Simulation summary

r²SCAN+rVV10 predicts that amorphous As39Sb24Se37 (remark: a learned potential made the glass; this method failed its lab check; its conductivities tend to be low) has a Allen-Feldman thermal conductivity (100 K) of 0.145 W/(m K), a Allen-Feldman thermal conductivity (150 K) of 0.153 W/(m K), a Allen-Feldman thermal conductivity (200 K) of 0.157 W/(m K), a Allen-Feldman thermal conductivity (250 K) of 0.159 W/(m K), a Allen-Feldman thermal conductivity (400 K) of 0.161 W/(m K) and a Allen-Feldman thermal conductivity (500 K) of 0.161 W/(m K).
r²SCAN shifted to the HSE06 gap predicts that strontium trisulfide (SrS3) (No. 113) has a computed onset above band gap of 0.24 eV, an onset of direct absorption at 10 per μm of 3.82 eV, a direct absorption at 589 nm of 0.00 per μm and an efficiency of an ideal solar cell 0.5 μm thick by direct absorption of 7.3 %.
r2SCAN predicts that PtRhW2 (No. 25) has an elastic constant (C44) of 172 GPa, an elastic constant (C55) of 140 GPa and an elastic constant (C66) of 149 GPa.
G0W0 from r²SCAN (with r²SCAN's spin-orbit coupling added) gives Hg3MgSe4 (No. 215) a computed least direct gap by G0W0 with spin-orbit coupling of 0.59 eV and a computed excess of the least direct gap over the band gap by G0W0 with spin-orbit coupling of 0.00 eV.